La-Mg-Ga compound La4MgGa3 (space group P4/mmm) / r2SCAN meta-GGA / width of hyperbolic range 0.00 eV / mean interband ε2 from 800 to 2500 nm 42
Ag-Au-Zn compound AgAuZn5 (space group Imma) / r2SCAN meta-GGA / width of hyperbolic range 0.00 eV / mean interband ε2 from 800 to 2500 nm 31
Ba3Pd2Au2Ge4 (barium palladium gold germanide) (space group Immm) / r2SCAN meta-GGA / width of hyperbolic range 0.00 eV / mean interband ε2 from 800 to 2500 nm 24
Zr-Ag compound ZrAg2 (space group P6/mmm) / r2SCAN meta-GGA / width of hyperbolic range 0.00 eV / mean interband ε2 from 800 to 2500 nm 21